Calculated properties

* Re4Zr9B (No. 194): r²SCAN states at the Fermi level per eV per atom of its element (Zr 4d) 0.68, states at the Fermi level per eV per atom of its element (Re 5d) 0.46, states at the Fermi level per eV per atom of its element (B 2p) 0.11